DFT results

With r²SCAN+rVV10, we obtain for tetragonal cobalt iridium sulfide CoIr$_2$S$_5$ [I$\bar{4}$, tetragonal] (remark: the magnetic order is undecided) a net magnetic moment of 1.19 μB per formula unit.

With r²SCANh, we obtain for Ag16Sn7WTe8S16 [Fmm2] a net magnetic moment of 0.00 μB per formula unit.

With rSCAN, we obtain for tetragonal strontium molybdenum oxide SrMo$_2$O$_4$ [I4$_1$/amd, tetragonal] a net magnetic moment of 0.00 μB per formula unit.

With LDA, we obtain for trigonal VSnS$_3$Se [P3m1, trigonal] (remark: another spin order may be lower) a net magnetic moment of 1.05 μB per formula unit.

With r²SCAN, we obtain for CaPbTi2O6 [Pmm2] a net magnetic moment of 0.00 μB per formula unit.

With r²SCAN+rVV10, we obtain for hexagonal GaAsBr [P6$_3$/mmc, hexagonal] a net magnetic moment of 0.00 μB per formula unit.

Calculations on tetragonal FeCo$_2$Ni intermetallic [P4mm, tetragonal] with WC (remark: another spin order may be lower) yield a net magnetic moment of 6.48 μB per formula unit.

With OFR2, we obtain for rhombohedral Sr$_2$La$_2$CoTe$_2$O$_{12}$ [R$\bar{3}$, rhombohedral] (remark: another spin order may be lower) a net magnetic moment of 3.00 μB per formula unit.

With PBE, we obtain for cubic sodium lithium barium fluoride NaLiBa$_2$F$_6$ [Fm$\bar{3}$m, cubic] a net magnetic moment of 0.00 μB per formula unit.

With r²SCAN, we obtain for IrPS [Pmn21] a net magnetic moment of 0.00 μB per formula unit.

With r²SCAN, we obtain for monoclinic tin iridium telluride SnIrTe [P2$_1$/c, monoclinic] a net magnetic moment of 0.00 μB per formula unit.

With r²SCAN, we obtain for trigonal RbAl(SO$_4$)$_2$ [P$\bar{3}$, trigonal] a net magnetic moment of 0.00 μB per formula unit.

Calculations on ilmenite-type ZnGeO$_3$ with HSE06 yield a net magnetic moment of 0.00 μB per formula unit.

With r²SCAN, we obtain for triclinic Ba$_2$Nb$_3$SbO$_{12}$ [P1, triclinic] a net magnetic moment of 0.00 μB per formula unit.

With HSE06, we obtain for cubic Lu$_2$Si$_2$O$_7$ [Fd$\bar{3}$m, cubic] a net magnetic moment of 0.00 μB per formula unit.

With r²SCAN, we obtain for orthorhombic W$_2$Mn$_4$Fe$_8$Si$_4$Bi$_5$ [Cmmm, orthorhombic] a net magnetic moment of 35.04 μB per formula unit.